Simulation summary

| crystal | space group | case | theory | remark | result | experimental value |
|---|---|---|---|---|---|---|
| CaIn2CdCl6 | R3, #146 | - | HSE12 | - | theoretical smallest direct gap 4.688 eV | - |
| V6C2N | P-31m, #162 | - | r2SCAN | - | states at the Fermi level 0.46 per eV per atom | - |
| Cs2FeO4 | Pnma, #62 | - | r²SCAN+U and HSE06 | - | highest polar longitudinal frequency 892 cm-1 | - |
| Ag2SeO3 | P21/c | Cl on O's site, site 4e at 0.27 0.53 0.31, in equilibrium with the phases into which the crystal would decompose | r²SCAN with HSE06 band edges | - | formation energy with Fermi level in mid gap 1.42 eV | - |
| K2NbCl6 | P4/mnc, #128 | - | PBEsol+U | has imaginary modes | highest polar longitudinal frequency 356 cm-1 | - |
| CaZrO3 | I4/mcm, #140 | - | r2SCAN | has imaginary modes | electronic permittivity 4.27; refractive index 2.07; birefringence 0.036; reflectance below the gap 0.121; electronic polarisability 8.20 Å³ per formula unit; highest polar longitudinal frequency 807 cm-1 | CaZrO3 (orthorhombic perovskite, Pnma): refractive index = 2.05 (at 589 nm, least principal value) |
| spinel CdIn2O4 | - | - | RPBE | - | formation energy -1.3 eV per atom | - |
| crystalline HfYC2 electrode on ZrO2, interfacial oxygen 2 nm⁻² | - | - | r2SCAN | a learned potential made the glass; this method failed its lab check | effective work function 3.574 eV | - |
| Ca2Pd6BiSb | C2/m | - | r2SCAN | - | absorption of a small sphere in water (400 to 700 nm) 21 μm²/μm³; absorption of a small sphere in water (700 to 1350 nm) 5.2 μm²/μm³ | - |
| Pd9Cu2In | P4/mmm, #123 | - | r2SCAN | - | formation energy -0.2 eV per atom | - |
| Y13Mg2 | P-1, #2 | - | r2SCAN | - | states at the Fermi level 0.82 per eV per atom | - |
| Ca3MnTa3N8 | R-3m, #166 | - | r2SCAN | - | log moment slope with log volume 1.18; hydrostatic bulk modulus 184 GPa | - |
| Ta4AlC3 MAX phase | - | - | optB86b-vdW | - | elastic constant C33 382 GPa; elastic constant C44 178 GPa; elastic constant C66 149 GPa | - |
| Ba2Zn2Sb2O | P63/mmc, #194 | - | r²SCAN and r²SCAN+rVV10 | - | electronic permittivity 10.6; ionic permittivity 7.42; refractive index 3.25; birefringence 0.762; reflectance below the gap 0.280; electronic polarisability 33.1 Å³ per formula unit | - |
| amorphous zirconium aluminum lanthanum oxide (Zr0.51Al0.37La0.12O1.755) | - | - | r²SCAN+rVV10 | a learned potential made the glass; this method failed its lab check; its conductivities tend to be low | Allen-Feldman thermal conductivity (600 K) 1.16 W/(m K) | - |
| Mg2Y3Sc | - | slab cut parallel to the (101) plane, ~14 Å thick ({301} of the parent tetragonal lattice), outermost Mg replaced by In | PBEsol | - | density of states within about 0.2 eV of the Fermi level 1.434 states/eV per atom | - |
| SrZnCl4 | I41/a, #88 | valence-band holes | r²SCAN+SOC | - | Seebeck coefficient at 600 K (doping 1e+18 per cm³) 780 μV/K; Seebeck coefficient at 600 K (doping 1e+19 per cm³) 582 μV/K; Seebeck coefficient at 600 K (doping 1e+20 per cm³) 384 μV/K; Seebeck coefficient at 600 K (doping 1e+21 per cm³) 190 μV/K | - |
| Bi12TiO20(310) | I23, #197 | terminated by Bi (out of Bi2O3), with a half layer of O, 3 O, a half layer of O, O, BiO3 (out of Bi2O3) and Bi2O beneath | r2SCAN | - | surface energy 0.5 J/m² | - |
| scheelite-type CaSeO4 | - | - | r2SCAN | - | static dielectric constant 10 | - |
| La2Zr2O7 | C2/m, #12 | evaluated at temperature T = 600 K | r2SCAN | - | lattice thermal conductivity (a) 2.9 W/(m K); lattice thermal conductivity (b) 2.3 W/(m K); lattice thermal conductivity (c) 2.6 W/(m K) | - |
| Bi4Ir2O11 | P-1, #2 | - | r2SCAN | - | energy above hull 17 meV/atom; cohesive energy 4.32 eV/atom; density 9.81 g/cm³; formation energy with spin-orbit coupling -1.010 eV/atom | - |
| La6CrGe2S14 | P1, #1 | - | r2SCAN | - | electron density of states mass 3.6 m_e; effective density of conduction states at 300 K 1.7e+20 per cm³; distance to the next conduction band of its spin 0.00 eV; hole mass 35 m_e; hole density of states mass 11 m_e; effective density of valence states at 300 K 8.7e+20 per cm³ | - |
| Ta7Fe6 | R-3m | (10-11) surface, 4.2 Å film | PBEsol | - | work function 4.2 eV | - |
| LuFeO3 orthoferrite | - | - | r²SCAN+U | - | hole mass (along a) 2.4 m_e; hole mass (along c) 3.0 m_e; hole mass (along b) 8.2 m_e | - |